DFT results

Compound	Space group	Method	Result
BAl2PSb2	Imm2	r²SCAN	conventional cell volume 268.6 Å³; number of formula units Z 2
Ge2PbC3	P3m1	GGA-PBEsol	unit cell volume (6 atoms) 85.53 Å³; volume per atom 14.25 Å³
SnGe2	P-6m2	PET-MAD-S 1.6+D3(BJ) (machine-learned potential)	unit cell volume (12 atoms) 321.1 Å³
CaRh4Sb12	Im-3	r²SCAN	volume of the unit cell 825.9 Å³; number of formula units Z 2